* Li2Au (Fm-3m), (100) surface: PBEsol surface energy per unit area 0.37 J/m²
* C11H11Br2NO5 (P-1, No. 2): r²SCAN+rVV10 average atomic basin volume of carbon from Bader analysis 8.4 Å3, average atomic basin volume of hydrogen from Bader analysis 6.0 Å3, average atomic basin volume of oxygen from Bader analysis 14.5 Å3, average atomic basin volume of nitrogen from Bader analysis 12.3 Å3, average atomic basin volume of bromine from Bader analysis 34.6 Å3
* CdV2O(PO4)2 (Pnma): r²SCAN+U Bader partial charge averaged over Cd sites 1.47 e, Bader partial charge averaged over V sites 2.01 e, Bader partial charge averaged over P sites 3.88 e, Bader partial charge averaged over O sites -1.47 e
* Sr2AlGeP (P2_1/m, No. 11): PET-OMAD-S (machine-learned potential) frequency of the lowest Γ-point optical mode (negative values denote imaginary frequencies) 55.50 cm-1
* Fe2MnAl (I4/mmm, No. 139): r2SCAN cell volume per atom 12.7 Å^3/atom
* AgP4N7 (Pmn21): r2SCAN energy above the convex hull 36 meV atom⁻¹, cohesive energy per atom 4.50 eV/atom, density 3.99 g/cm3
* CaLa2Ag2 (P4/mbm, No. 127): r2SCAN cell volume per atom 30.3 Å^3/atom
* ordered Hf0.5Ti0.5O2 (P-1, No. 2), V(O) center, site 2i at 0.29 0.04 0.38: r²SCAN with HSE06 band edges (remark: further charges may be stable) N_unpaired (q = +2) 0.00, N_unpaired (q = +1) 1, N_unpaired (q = 0) 0.00
* Hf2Mo2C3 (C2/m, No. 12): r2SCAN lightness in the CIE L*a*b* color space 76, CIELAB red-green coordinate a* -3, CIELAB b* 2, C* (CIELAB color) 4
* CaCdSn3O8 (Cm, No. 8): MACE-MPA-0+D3(BJ) (machine-learned potential) frequency of the lowest Γ-point optical mode (negative values denote imaginary frequencies) 100.5 cm-1
* Cs2ReI5Br (I4mm, No. 107): r²SCAN+rVV10 highest spin moment in any atom-centred sphere 1.97 Bohr magnetons
* a-Te-Sb-Si (32 at.% Sb and 32 at.% Si, balance Te): r²SCAN+rVV10 (remark: a learned potential made the glass) density 4.938 g/cm3, E 29.837 GPa, CN_avg 2.987, average bond length 2.639 angstrom, ΔEf 0.085 eV/atom